Computed values

DFT (PBE) run on HP3-S₂Si, (001) in-plane biaxial strain of -1.5% finished: energy relative to the unstrained cell = 0.955 meV/atom, mean in-plane stress, positive in tension = -0.366 GPa
DFT (r2SCAN) run on cubic RuSiW in F4̄3m finished: lowest optical phonon at the zone centre (negative if imaginary) = 209.3 cm⁻¹
vdW-DF-cx run on rhombohedral BiCaI₆K in R3 finished: density = 4.35 g/cm³
hybrid DFT (HSE06) run on cubic Ga₂HgO₄ in Fd3̄m finished: computed band gap = 2.20 eV
MS2 run on trigonal BeMgSe₂ in P3m1 finished: formation energy = -1.04 eV per atom
DFT (r2SCAN) run on (0001)-oriented hP16-B₃W surface finished: surface energy = 4.13 J/m²
DFT (r2SCAN) run on tetragonal CMoV in I4̄m2 (remark: without LO-TO splitting) finished: highest zone-center phonon frequency = 783 cm⁻¹
PBEsol, of the electrons alone, at long wavelengths run on Na3Cu3P2 in R-3m finished: refractive index = 3.824, birefringence = 1.432
DFT (r2SCAN) run on TlScO2 in Pmmn (remark: without LO-TO splitting) finished: highest zone-center phonon frequency = 567 cm⁻¹
DFT (r2SCAN) run on rhombohedral Al₁₇Mo₄S₃₂ in R3m finished: computed band gap = 0.22 eV
DFT (r2SCAN) run on (001)-oriented tetragonal PbZr₂ surface in I4/mmm finished: work function = 3.62 eV
a learned potential, Reuss's bound at 300 K, on a structure that the potential relaxed and DFT didn't run on orthorhombic Ge₃IrRh₄ in Pbam finished: Reuss bulk modulus at 300 K by a learned potential = 199.4 GPa
DFT (PBEsol) run on CaF2-type Al₂Pt (remark: doubtful) finished: resistivity at 300 K = 6.8 μΩ cm
DFT (r2SCAN) run on Be2PtS3 in P42/mmc finished: volume = 15.8 Å³ per atom
r2SCAN+rVV10 run on trigonal AsGeITe₂ in P3m1 finished: density = 5.86 g/cm³, energy above competing phases = 29 meV/atom, cohesive energy = 2.80 eV/atom
VASP (PBEsol) run on Ge, doped with 10^15.4 cm⁻³ Zn, grown at 700 °C (remark: in holes, at the solubility limit) finished: log10 of the doping limit per cm³ = 19.89
r2SCAN+D4 run on rhombohedral GeCH₆ in R3 finished: lattice energy = 24.2 kJ/mol
an optimally tuned hybrid (PBE-based) run on tetragonal Ba₂OTe in P4/nmm finished: tuned share of exact exchange at short range = 41.1 %, spread of the Wannier function that it's tuned on = 3.44 Å²
PBEsol with the coupling to phonons run on B8 AlAs finished: Sommerfeld coefficient γ = 1.37 mJ/(mol K²)
DFT (PBE) run on rhombohedral Al₆La₂Mg₂Pd₉ in R3̄m finished: energy above competing phases = 37 meV/atom
DFT (PBE) run on monoclinic O₂Si in Cc, pressurized to 3 GPa finished: computed band gap = 6.38 eV [experiment: O2Si (phase not stated) at ambient pressure: band gap = 9.0 eV (indirect)]
GW (G₀W₀@PBE) run on zinc-blende CdSe, -2.4% uniaxial deformation along [001] finished: computed smallest direct gap = 1.204 eV [experiment: unstrained CdSe (zincblende, F-43m): band gap = 1.7 eV (300 K)]
DFT (r2SCAN) run on (101̄4)-oriented trigonal AlB₆Ga₅O₁₈ surface in P3̄ finished: surface ionization energy = 7.77 eV
PBEsol0 run on marshite (CuI) finished: computed band gap = 2.75 eV [experiment: band gap = 2.95 eV (298 K)]